Calculated properties

Within DFT-r2SCAN, half-Heusler ZrCoSb is found to have a conventional cell volume of 223.1 Å³ and a number of formula units Z of 4.